Computed values

compound	symmetry	functional	result
Co$_4$GeN	No. 15	r2SCAN meta-GGA	distance between the nearest cobalt and nitrogen atoms 1.85 Å; distance between the nearest cobalt and germanium atoms 2.41 Å
C$_8$H$_8$I$_2$	No. 14	r²SCAN+rVV10	distance between the nearest carbon and hydrogen atoms 1.08 Å; NN C–C separation 1.39 Å; distance between the nearest carbon and iodine atoms 2.21 Å
CsTlPu$_2$Cl$_8$	No. 10	r²SCAN+rVV10	distance between the nearest plutonium and chlorine atoms 2.66 Å; distance between the nearest thallium and chlorine atoms 3.18 Å; distance between the nearest cesium and chlorine atoms 3.35 Å
BaAsS$_3$	No. 14	r²SCAN+rVV10	distance between the nearest arsenic and sulfur atoms 2.14 Å; distance between the nearest barium and sulfur atoms 3.21 Å